Within PET-OMat-S (machine-learned potential), Hf2IrPd (space group I4/mmm) is found to have a lowest zone-center optical phonon frequency (negative if imaginary) of 17.87 cm-1. Within r2SCAN+rVV10, monoclinic Ba2BePaS5 (space group P21, No. 4) is found to have a me* of 0.77 m_0. orthorhombic Cu2GeTeS2 (space group Imm2, No. 44) was studied in r²SCAN, where its mean atomic volume equals 20.9 Å³/atom. trigonal Ni2PdSb6 (space group P-31m, No. 162) was studied in r²SCAN, where its ρ (I ∥ a) at 300 K equals 23 micro-ohm cm and its ρ (I ∥ c) at 300 K equals 17 micro-ohm cm. A (001)-oriented surface of mcbirneyite (copper(II) orthovanadate) (top layer O, then O and Cu) was studied in r²SCAN, where its sphere-integrated magnetic moment of the topmost copper atoms equals 0.61 μ_B. Holes in the valence band of monoclinic AsOF (space group Cc, No. 9) was studied in r2SCAN + SOC, where its S at carrier concentration 1e+18 cm⁻³ and T = 900 K equals 775 μV K⁻¹, its S at carrier concentration 1e+19 cm⁻³ and T = 900 K equals 577 μV K⁻¹, its S at carrier concentration 1e+20 cm⁻³ and T = 900 K equals 379 μV K⁻¹ and its S at carrier concentration 1e+21 cm⁻³ and T = 900 K equals 185 μV K⁻¹. Within r²SCAN, tetragonal HfIrPdZn (space group I-4m2, No. 119) is found to have a perceptual lightness L* of 75, an a* coordinate in CIELAB color space of 5, a CIE 1976 b* coordinate of 0.00 and a colour coordinate C* (CIELAB) of 5. Within r²SCAN, orthorhombic Nd3Tl5 (space group Cmcm, No. 63) is found to have an enthalpy of formation of -0.50 eV per atom.